DFT results

Crystal; Space group; Functional; Energy spacing of the two uppermost valence bands [eV]
C6H4F2O; P2_12_12_1, No. 19; r²SCAN+rVV10; 0.00
ZnGa2S4; R-3m, No. 166; r²SCAN+rVV10; 0.05
C6H6I2N2O; P-1, No. 2; r²SCAN+rVV10; 0.06
AgIrS2; P2/c, No. 13; DFT (r2SCAN); 0.55